Computed values

HfSnO4 (P2/c) by HISS → theoretical bandgap energy E$_{g}$ from HISS 6.28 eV, theoretical excess of the smallest direct bandgap over the fundamental bandgap at the HISS level 0.03 eV